{"compound": "AlBaCa2FO4", "space_group": "I4/mcm", "method": "PBEsol", "unit cell volume (Z = 4) [Å³]": 474.0}
{"compound": "LiBaAs (lithium barium arsenide)", "space_group": "P63/mmc", "method": "r2SCAN", "unit cell volume (Z = 2) [Å³]": 164.1, "volume per atom [Å³]": 27.35}
{"compound": "intermetallic ThPd3", "space_group": "I4/mmm", "method": "r2SCAN", "unit cell volume (8 atoms) [Å³]": 149.2}
{"compound": "Cs2NaNiF6 (cesium sodium nickel fluoride)", "space_group": "C2/m", "method": "r²SCAN+U", "unit cell volume [Å³]": 669.2, "number of formula units Z": 4, "volume per atom [Å³]": 16.73}
{"compound": "Li3SbTe3", "space_group": "P31m", "method": "r²SCAN+rVV10", "unit cell volume [Å³]": 242.8, "number of formula units Z": 1}
{"compound": "brucite (H2MgO2)", "method": "r²SCAN+rVV10", "unit cell volume [Å³]": 39.20, "number of formula units Z": 1}
{"compound": "NaPbSb (sodium lead antimonide)", "space_group": "F-43m", "method": "r²SCAN+D3(BJ)", "unit cell volume [Å³]": 406.3, "number of atoms in the cell": 12}
{"compound": "Fe15O16", "space_group": "P1", "method": "HSE06", "unit cell volume [Å³]": 321.2, "number of formula units Z": 1, "volume per atom [Å³]": 10.36}
{"compound": "Sb2Sc3Se", "space_group": "Immm", "method": "r²SCAN+rVV10", "unit cell volume (12 atoms) [Å³]": 282.0}
{"compound": "Bi2O3 (bismuth oxide)", "space_group": "R-3c", "method": "r2SCAN", "unit cell volume (hexagonal axes) [Å³]": 484.7, "number of formula units Z": 6}
{"compound": "Sr3Hf2SnO9 (strontium hafnium tin oxide)", "space_group": "P-3m1", "method": "MACE-MPA-0 (machine-learned potential)", "unit cell volume (Z = 1) [Å³]": 210.4}
{"compound": "intermetallic CrNi4", "space_group": "I4/m", "method": "optB88-vdW", "unit cell volume (Z = 2) [Å³]": 107.9, "volume per atom [Å³]": 10.79}
{"compound": "CoBiS (cobalt bismuth sulfide)", "space_group": "Pmn21", "method": "r2SCAN", "unit cell volume [Å³]": 109.3, "number of atoms in the cell": 6}
{"compound": "ReTe2 (rhenium telluride)", "space_group": "R3m", "method": "rev-vdW-DF2", "unit cell volume (hexagonal axes) [Å³]": 234.0, "number of atoms in the cell": 9, "volume per atom [Å³]": 26.00}
{"compound": "C12F6KP", "space_group": "P-1", "method": "r²SCAN+rVV10", "unit cell volume (Z = 1) [Å³]": 245.6}
{"compound": "Ge3As4", "space_group": "I-43d", "method": "r2SCAN", "unit cell volume (Z = 4) [Å³]": 649.8}
{"compound": "intermetallic PtCu5Al4", "space_group": "P3m1", "method": "HISS", "unit cell volume [Å³]": 137.8, "number of formula units Z": 1}
{"compound": "SrMo5O8", "space_group": "P21/c", "method": "HSE06", "unit cell volume (Z = 4) [Å³]": 645.1, "volume per atom [Å³]": 11.52}
{"compound": "ScInAl2O6 (scandium indium aluminum oxide)", "space_group": "R3", "method": "MACE-MPA-0 (machine-learned potential)", "unit cell volume (hexagonal axes) [Å³]": 309.0, "number of formula units Z": 3}
{"compound": "Ti2TaC3", "space_group": "Immm", "method": "PET-OMat-S (machine-learned potential)", "unit cell volume [Å³]": 126.7, "number of atoms in the cell": 12, "volume per atom [Å³]": 10.56}
{"compound": "Ca2ZnBi2", "space_group": "Pmma", "method": "r2SCAN", "unit cell volume [Å³]": 297.5, "number of formula units Z": 2, "volume per atom [Å³]": 29.75}
{"compound": "hexagonal close-packed Y", "method": "revPBE", "unit cell volume [Å³]": 67.64, "number of atoms in the cell": 2}
{"compound": "ScInN2", "space_group": "P4/mmm", "method": "rev-vdW-DF2", "unit cell volume [Å³]": 49.12, "number of formula units Z": 1}
{"compound": "TlHgInCl6 (thallium mercury indium chloride)", "space_group": "P312", "method": "SOGGA11", "remark": "doubtful: it relaxed to a cell whose proportions differ from the given one's by over 8%", "unit cell volume [Å³]": 358.0, "number of formula units Z": 1}
{"compound": "alpha-quartz GeO2", "method": "vdW-DF3-opt2", "unit cell volume [Å³]": 121.4, "number of formula units Z": 3, "volume per atom [Å³]": 13.49}
{"compound": "GaAl5Sb6 (gallium aluminum antimonide)", "space_group": "Cm", "method": "PBEsol", "unit cell volume (24 atoms) [Å³]": 701.3}
{"compound": "pyrite-type PdS2", "space_group": "Pa-3", "method": "PET-OMat-S (machine-learned potential)", "unit cell volume [Å³]": 210.7, "number of atoms in the cell": 12}
{"compound": "intermetallic La2PtAu", "space_group": "P4/mmm", "method": "HSE06", "unit cell volume [Å³]": 102.9, "number of atoms in the cell": 4}
{"compound": "La4O23TeW6", "space_group": "P1", "method": "HSE06", "unit cell volume (34 atoms) [Å³]": 536.5}
{"compound": "BiCl2LuO2", "space_group": "Pmma", "method": "r²SCAN+rVV10", "unit cell volume (12 atoms) [Å³]": 207.1}
{"compound": "Ca4Mg2NaS8Sc", "space_group": "C2/m", "method": "r2SCAN", "unit cell volume (Z = 2) [Å³]": 669.1, "volume per atom [Å³]": 20.91}
{"compound": "Ge(SO4)(TeO3)", "space_group": "P3", "method": "r²SCAN+rVV10", "unit cell volume [Å³]": 129.0, "number of atoms in the cell": 10, "volume per atom [Å³]": 12.90}